First-principles data

Within r2SCAN+rVV10, Cd₃Sb₂Se₆ in #217 is found to have a unit cell volume (44 atoms) of 1401 Å³. Within PBEsol, Ag₂SnP₂ in #164 is found to have a unit cell volume (5 atoms) of 95.42 Å³.